First-principles data

BrF5 (I4); derived from diffusion Monte Carlo on cohesion (with LDA's fixed nodes, against r2SCAN+rVV10); cohesive-energy reduction from diffusion quantum Monte Carlo 0.29 eV per atom